Computed values

At the PBEsol+DMFT level, Ca2Au2CoNiP4 in C222 shows a Sommerfeld coefficient of 38.13 mJ/(mol K²).